Computed values

formula & symmetry & method & result \\
\hline
Sr4Ir2Zn3 & C2/m & r2SCAN & cell volume V 482.9 Å³; number of formula units Z 2 \\
AuZn & P2$_1$/m & HISS & unit-cell volume (Z = 4) 126.1 Å³ \\
RbLiMnO2 & C2/m & PBE+U & cell volume (20 atoms) 302.0 Å³ \\
rhombohedral GeSe & - & r2SCAN+D4 & unit-cell volume (hexagonal axes, 6 atoms) 139.4 Å³ \\
ReBr$_2$Cl$_3$ & P$\bar{1}$ & r2SCAN+rVV10 & unit cell volume (12 atoms) 310.7 Å³; volume per atom 25.89 Å³ \\
Mg$_2$CdPb & F$\bar{4}$3m & r2SCAN & unit cell volume 390.9 Å³; number of formula units Z 4 \\
MoRhNiAg & P4mm & PBEsol & conventional cell volume 55.40 Å³; number of atoms in the cell 4 \\
NiAs-type AlP & - & LDA & conventional cell volume (4 atoms) 62.69 Å³ \\